Simulation summary

| Crystal | Space group | Theory | Resistivity–mean free path product along the worst axis [×10⁻¹⁶ Ω m²] |
|---|---|---|---|
| intermetallic ZrMnGa | Amm2, #38 | DFT (r2SCAN) | 48.7 |